PBEsol+DMFT run on ε-TiO, biaxial ε∥ = +1.5%, (0001) plane finished: Sommerfeld coefficient γ = 0.624 mJ/(mol K²)
r2SCAN meta-GGA run on hexagonal BaPdP (P6_3/mmc) finished: lowest zone-center optical phonon frequency (negative if imaginary) = 65.15 cm-1, direction-averaged CLTE at 300 K = 11.52 ×10⁻⁶ K⁻¹, basal-plane linear expansion coefficient α⊥ at 300 K = 9.052 ×10⁻⁶ K⁻¹, linear expansion coefficient α∥c at 300 K = 16.44 ×10⁻⁶ K⁻¹, Grüneisen constant γ at 300 K = 1.505, Cp(300 K) = 73.74 J/(mol K)
r2SCAN meta-GGA run on tetragonal La2Cu3Ga5 (P-4m2) finished: E_hull = 18 meV/atom, cohesive energy (E_coh) = 3.91 eV/atom, density of states at the Fermi energy = 0.39 per eV per atom, band value of the electronic specific heat coefficient = 9.1 mJ/(mol K²), D_calc = 7.24 g/cm^3
r2SCAN meta-GGA run on orthorhombic Hf2TiCu4Si4 (Immm) finished: E_hull = 23 meV/atom, cohesive energy (E_coh) = 5.19 eV/atom, density of states at the Fermi energy = 0.44 per eV per atom, band value of the electronic specific heat coefficient = 11.3 mJ/(mol K²), D_calc = 8.18 g/cm^3, E_form (SOC) = -0.496 eV/atom
r2SCAN meta-GGA run on tetragonal MnNi2Ir (P4/mmm) finished: E_hull = 65 meV/atom, cohesive energy (E_coh) = 5.09 eV/atom, density of states at the Fermi energy = 0.92 per eV per atom, band value of the electronic specific heat coefficient = 8.64 mJ/(mol K²), D_calc = 12.47 g/cm^3, E_form (SOC) = -0.175 eV/atom
r2SCAN meta-GGA run on triclinic V3W3Mo (P-1) finished: E_hull = 14 meV/atom, cohesive energy (E_coh) = 6.31 eV/atom, density of states at the Fermi energy = 0.61 per eV per atom, band value of the electronic specific heat coefficient = 10.15 mJ/(mol K²), D_calc = 12.9 g/cm^3, E_form (SOC) = -0.080 eV/atom
r²SCAN+U run on rhombohedral SrBi2FeO6 (R3) finished: E_hull = 132 meV/atom, density of states at the Fermi energy = 0.04 per eV per atom, band value of the electronic specific heat coefficient = 1.0 mJ/(mol K²), D_calc = 7.45 g/cm^3, E_form (SOC) = -1.593 eV/atom
r2SCAN meta-GGA run on monoclinic W5Mo (C2/m) finished: E_hull = 8 meV/atom, cohesive energy (E_coh) = 7.57 eV/atom, density of states at the Fermi energy = 0.39 per eV per atom, band value of the electronic specific heat coefficient = 5.46 mJ/(mol K²), D_calc = 17.71 g/cm^3, E_form (SOC) = 0.010 eV/atom
r²SCAN+rVV10 run on cubic Cu3WTe4 (P-43m) finished: E_hull = 77 meV/atom, cohesive energy (E_coh) = 3.86 eV/atom, density of states at the Fermi energy = 0.54 per eV per atom, band value of the electronic specific heat coefficient = 10.24 mJ/(mol K²), D_calc = 7.43 g/cm^3, E_form (SOC) = -0.005 eV/atom
r2SCAN meta-GGA run on non-crystalline Ni63Zr37 (remark: a learned potential made the glass) finished: vibrational contribution to the entropy at 300 K = 4.15 k_B per atom, zero point energy EZP = 30.0 meV/atom
harmonic phonons in HSE06 (as a correction to r²SCAN's, with PBEsol+U's Born charges) run on monoclinic RbGdW2O8 (C2/c) finished: S_vib (298 K, HSE06) = 265 J/(mol K), heat capacity at 298 K in the harmonic approximation (HSE06) = 227 J/(mol K), upper edge divided by lower edge of the lowest-frequency gap in the HSE06 phonon spectrum (set to 1 without a gap) = 1.06, highest zone-centre mode wavenumber from HSE06 neglecting LO/TO splitting = 965 cm-1, wavenumber of the largest imaginary mode at the HSE06 level (written as negative, 0 if absent) = 0 cm-1, HSE06 frequency of the softest zone-centre optic mode (negative when imaginary) = 67 cm-1
r2SCAN meta-GGA run on monoclinic BaSrPdO3 (C2/m) finished: constant-volume heat capacity at 50 K = 33.6 J/(mol K), constant-volume heat capacity at 100 K = 75.6 J/(mol K), constant-volume heat capacity at 200 K = 114.6 J/(mol K), constant-volume heat capacity at 298 K = 130.2 J/(mol K), constant-volume heat capacity at 600 K = 144.0 J/(mol K), constant-volume heat capacity at 1000 K = 147.6 J/(mol K)
r2SCAN meta-GGA run on non-crystalline B17Ni61Pt22 (remark: a learned potential made the glass) finished: vibrational contribution to the entropy at 300 K = 3.60 k_B per atom, zero point energy EZP = 41.4 meV/atom
r²SCAN+U run on trigonal NiIr2F9 (P321) finished: phonon entropy Sph(50 K) = 25 J/(mol K), phonon entropy Sph(100 K) = 84 J/(mol K), phonon entropy Sph(200 K) = 198 J/(mol K), phonon entropy Sph(298 K) = 289 J/(mol K), phonon entropy Sph(600 K) = 476 J/(mol K), phonon entropy Sph(1000 K) = 624 J/(mol K)
r2SCAN meta-GGA run on BaYZn2Ge2 (P63/mmc) finished: E_hull = 28 meV/atom, cohesive energy (E_coh) = 3.47 eV/atom, density of states at the Fermi energy = 0.37 per eV per atom, band value of the electronic specific heat coefficient = 5.22 mJ/(mol K²), D_calc = 5.88 g/cm^3
r²SCAN+rVV10 run on monoclinic AgSb2Se4 (C2/m) finished: E_hull = 35 meV/atom, cohesive energy (E_coh) = 3.00 eV/atom, density of states at the Fermi energy = 0.35 per eV per atom, band value of the electronic specific heat coefficient = 5.74 mJ/(mol K²), D_calc = 6.16 g/cm^3, E_form (SOC) = -0.195 eV/atom
r2SCAN meta-GGA run on cubic CaCu3O4 (Pm-3n) finished: constant-volume heat capacity at 50 K = 16.8 J/(mol K), constant-volume heat capacity at 100 K = 62.4 J/(mol K), constant-volume heat capacity at 200 K = 129.6 J/(mol K), constant-volume heat capacity at 298 K = 160.8 J/(mol K), constant-volume heat capacity at 600 K = 188.8 J/(mol K), constant-volume heat capacity at 1000 K = 195.2 J/(mol K)
r²SCAN+rVV10 run on glassy Ge50Se17Te33 (remark: a learned potential made the glass) finished: vibrational contribution to the entropy at 300 K = 5.23 k_B per atom, zero point energy EZP = 22.8 meV/atom
r2SCAN meta-GGA run on hexagonal Hf6MoSb2 (P-62m) finished: E_hull = 43 meV/atom, cohesive energy (E_coh) = 5.80 eV/atom, density of states at the Fermi energy = 0.55 per eV per atom, band value of the electronic specific heat coefficient = 11.61 mJ/(mol K²), D_calc = 12.21 g/cm^3, E_form (SOC) = -0.367 eV/atom
r²SCAN+rVV10 run on amorphous Zn58Sn42 oxide (remark: a learned potential made the glass) finished: vibrational contribution to the entropy at 300 K = 2.59 k_B per atom, zero point energy EZP = 63.1 meV/atom
r²SCAN+U run on rhombohedral CrPoO2 (R-3m) finished: density of states at the Fermi energy = 0.34 per eV per atom, band value of the electronic specific heat coefficient = 3.24 mJ/(mol K²), D_calc = 8.30 g/cm^3, E_form (SOC) = -1.399 eV/atom, DOS at the Fermi level (SOC included) = 0.26 per eV per atom
r2SCAN meta-GGA run on CuAl2 in which iron replaces 3 of 8 copper atoms (remark: it fails the test of stability) finished: ΔV/V on formation from the elements = -0.783 %, enthalpy of formation from the elements = -0.132 eV/atom, energy above competing phases = 0.072 eV/atom
r2SCAN meta-GGA run on cubic HfFeRuSn (F-43m) finished: constant-volume heat capacity at 50 K = 22.0 J/(mol K), constant-volume heat capacity at 100 K = 61.2 J/(mol K), constant-volume heat capacity at 200 K = 87.2 J/(mol K), constant-volume heat capacity at 298 K = 94.0 J/(mol K), constant-volume heat capacity at 600 K = 98.4 J/(mol K), constant-volume heat capacity at 1000 K = 99.2 J/(mol K)
r2SCAN meta-GGA run on monoclinic Cu2RhO2(SeO4) (C2/c) finished: E_hull = 135 meV/atom, cohesive energy (E_coh) = 3.98 eV/atom, density of states at the Fermi energy = 0.45 per eV per atom, band value of the electronic specific heat coefficient = 10.6 mJ/(mol K²), D_calc = 6.07 g/cm^3